First-principles data

Task: estimate the PBE+U result for KNaMn₂F₇ (Imma).
Answer: unit cell volume (Z = 4) 661.3 Å³

Q: What does r2SCAN give for ordered W₀.₇₅Mo₀.₂₅Al₂ (C222)?
A: The unit cell volume (24 atoms) is 363.8 Å³ and the volume per atom is 15.16 Å³.